Calculations on Mg3Se2S (Cc) with r²SCAN+rVV10 yield a unit-cell volume of 595.4 Å³ and a number of formula units Z of 4.